According to r2SCAN meta-GGA, MgTiRh2 (Fm-3m) has a unit-cell volume of 231.7 Å³, a number of atoms in the cell of 16 and a volume per atom of 14.48 Å³.